Compound, Symmetry, Theory, Result
MgCd2HgO4, R3m, LDA, unit cell volume (hexagonal axes) 360.5 Å³; number of formula units Z 3; volume per atom 15.02 Å³
copper metasilicate (CuSiO3), Pnma, r²SCAN, unit cell volume 205.8 Å³; number of atoms in the cell 20; volume per atom 10.29 Å³
Ag5Cr2Cl12, C2/m, r2SCAN+U, cell volume 883.1 Å³; number of atoms in the cell 38
calcium manganate (CaMnO3), Cmcm, GGA-PBEsol, volume of the conventional unit cell (Z = 4) 320.8 Å³; volume per atom 16.04 Å³
RbBa2Bi2O7, I4/mmm, r²SCAN, unit cell volume 410.2 Å³; number of atoms in the cell 24
TiPtPdAu, I-4m2, EAM (force field), cell volume 129.1 Å³; number of atoms in the cell 8
Hf3ZrC2Si2, Pm, MACE-MPA-0 (machine-learned potential), volume of the conventional unit cell 114.6 Å³; number of formula units Z 1
Cs4In2BiSb3, Cmcm, r2SCAN+rVV10, unit cell volume (Z = 4) 1799 Å³; volume per atom 44.97 Å³